Calculated properties

Calculations on orthorhombic K2CuBr2Cl2 (Fmmm, #69) with r2SCAN+rVV10 yield an E(VB) − E(VB−1) in the spin channel of the valence-band maximum of 0.48 eV.

With r2SCAN+rVV10, we obtain for rhombohedral Bi2Ge2Te5 (R3m, #160) an rms vibrational amplitude of bismuth along a single axis at T = 298 K of 0.117 Å, an rms vibrational amplitude of germanium along a single axis at T = 298 K of 0.123 Å and an rms vibrational amplitude of tellurium along a single axis at T = 298 K of 0.111 Å.

Calculations on hexagonal Mg2CoSn (P6_3/mmc, #194) (-2% strain applied along the [11-20] axis) with r2SCAN+rVV10 yield a near-Fermi-level density of states (DOS, window half-width ≈ 0.2 eV) of 0.526 states/eV per atom, a strain energy of 2.821 meV/atom and a uniaxial stress σ (positive in tension) of -2.542 GPa.

With hybrid DFT (HSE06), we obtain for monoclinic NiCuAs6 (C2/m, #12) a calculated band gap of 0.0 eV.

With HSE06+D3, we obtain for solid hydrogen peroxide (HO) a calculated smallest valence-to-conduction band gap at the same k-point of 7.301 eV.

With DFT (r2SCAN), we obtain for rhombohedral GaAlAsP (R3m, #160) an in-plane (ab) electron effective mass of 0.33 m₀ and an electron effective mass along c of 0.23 m₀.

Calculations on electrons in wolframite InTaO4 (P2/c) with r2SCAN + SOC yield a (PF/τ)_max (300 K) of 9.3 ×10¹⁰ W/(m K² s), a (PF/τ)_max (600 K) of 30 ×10¹⁰ W/(m K² s) and a (PF/τ)_max (900 K) of 49 ×10¹⁰ W/(m K² s).

Calculations on rhombohedral Pt3AuSb8 (R-3, #148) with DFT (r2SCAN) yield a second-order elastic constant C15 of -1.1 GPa.

With r2SCAN+rVV10, we obtain for monoclinic Rb2MoSe2S (C2/m, #12) a density of states effective mass for electrons of 6.3 m₀, a NC (300 K) of 3.9e+20 per cm³, an E(next same-spin CB) − E(lowest CB) of 0.00 eV, an effective mass of holes of 3.0 m₀, a density-of-states mass md* for holes of 3.4 m₀ and an effective DOS Nv (T = 300 K) of 1.6e+20 per cm³.

With r2SCAN+rVV10, we obtain for Rb3SbSe4 (Pnma) a hole mass along the b-axis of 2.5 m₀, a hole eff. mass (a direction) of 5.7 m₀ and a mh* along c of 6.0 m₀.

Calculations on cubic KSrMnRuO6 (F-43m, #216) with DFT (r2SCAN) yield a highest magnetic moment on any atom of 2.35 Bohr magnetons, a saturation magnetisation μ_0M_s of 0.01 T and an energy advantage of parallel spin alignment over the best alternative arrangement of -202 meV per magnetic atom.

Calculations on CaPdSi2 (Cmcm) with DFT (r2SCAN) yield a lightness (L*) of 68, an a* (CIELAB colour) of 5, a yellowness (b*) of 4 and a metric chroma C*ab of 7.

With r2SCAN with HSE06 band edges, we obtain for oxygen-site sulfur in triclinic Cu2WO4 (P-1, #2) (crystallographic site 2i, (x, y, z) = (0.13, 0.66, 0.6)) an E(+1/0) - E_VBM of 0.22 eV and a donor ionization energy (+1/0) of 2.12 eV.

Calculations on tetragonal ordered PdIn0.75Al0.25 (P4/mmm, #123) with DFT (r2SCAN) yield a volume of 17 Å3/atom.

With r2SCAN+rVV10, we obtain for InGaSn2S5 (Cmc21) a mh* along c of 0.41 m₀, a hole eff. mass (a direction) of 0.80 m₀ and a hole mass along the b-axis of 1.0 m₀.

Calculations on tetragonal AgPa2NbO8 (I-4, #82) with r2SCAN + SOC yield an electronic band gap at the r2SCAN+SOC level of 1.93 eV.